First-principles data

formula, space group, functional, result
Mo2 P1 Si1, "Imm2, orthorhombic", DFT-r2SCAN, average partial charge on molybdenum by Bader partitioning 0.51 e; average partial charge on silicon by Bader partitioning -0.18 e; average partial charge on phosphorus by Bader partitioning -0.84 e
LaY2Ni4In2, C2/m, DFT-r2SCAN, average partial charge on lanthanum by Bader partitioning 1.38 e; average partial charge on yttrium by Bader partitioning 1.55 e; average partial charge on nickel by Bader partitioning -0.89 e; average partial charge on indium by Bader partitioning -0.46 e
PbLu2Se4, Pnma, r2SCAN+rVV10, average partial charge on lead by Bader partitioning 1.05 e; average partial charge on lutetium by Bader partitioning 1.92 e; average partial charge on selenium by Bader partitioning -1.22 e
In1 Ir1 Rh1 Sc1, "F4̄3m, cubic", DFT-r2SCAN, average partial charge on scandium by Bader partitioning 1.62 e; average partial charge on rhodium by Bader partitioning -0.83 e; average partial charge on iridium by Bader partitioning -1.40 e; average partial charge on indium by Bader partitioning 0.60 e
Bi1 C1 Y3, "P4/mbm, tetragonal", DFT-r2SCAN, average partial charge on yttrium by Bader partitioning 1.51 e; average partial charge on carbon by Bader partitioning -2.42 e; average partial charge on bismuth by Bader partitioning -2.10 e
Ca1 Cu1 Sc1 Te3, "Pnma, orthorhombic", r2SCAN+rVV10, average partial charge on calcium by Bader partitioning 1.48 e; average partial charge on copper by Bader partitioning 0.13 e; average partial charge on scandium by Bader partitioning 1.69 e; average partial charge on tellurium by Bader partitioning -1.10 e
Co4 Pt3, "I4/mmm, tetragonal", DFT-r2SCAN, average partial charge on cobalt by Bader partitioning 0.29 e; average partial charge on platinum by Bader partitioning -0.38 e
Au2 Cu1 In1 Te4, "I4̄2m, tetragonal", r2SCAN+rVV10, average partial charge on copper by Bader partitioning 0.20 e; average partial charge on gold by Bader partitioning -0.26 e; average partial charge on indium by Bader partitioning 0.76 e; average partial charge on tellurium by Bader partitioning -0.11 e
Sc6AsTe3S2, C2/m, DFT-r2SCAN, average partial charge on scandium by Bader partitioning 1.57 e; average partial charge on arsenic by Bader partitioning -1.96 e; average partial charge on tellurium by Bader partitioning -1.33 e; average partial charge on sulfur by Bader partitioning -1.75 e
YInTeO6, P-31c, DFT-r2SCAN, average partial charge on yttrium by Bader partitioning 2.35 e; average partial charge on indium by Bader partitioning 1.99 e; average partial charge on tellurium by Bader partitioning 3.44 e; average partial charge on oxygen by Bader partitioning -1.30 e
Ba5 O1 Sb3, "I4/mcm, tetragonal", r2SCAN+rVV10, average partial charge on barium by Bader partitioning 1.30 e; average partial charge on antimony by Bader partitioning -1.69 e; average partial charge on oxygen by Bader partitioning -1.45 e
Fe2 Na4 O5, "P2₁/c, monoclinic", r2SCAN+U, average partial charge on sodium by Bader partitioning 0.87 e; average partial charge on iron by Bader partitioning 1.72 e; average partial charge on oxygen by Bader partitioning -1.38 e